Computed values

Calculations on ZnBeF4 (zinc tetrafluoroberyllate) (I4_1/amd) with PBE0 yield a unit cell volume (24 atoms) of 240.7 Å³ and a volume per atom of 10.03 Å³.

Calculations on Mo2 Re1 S5 Te1 (Cm) with HSE06+D3(BJ) yield a volume of the conventional unit cell (18 atoms) of 319.6 Å³.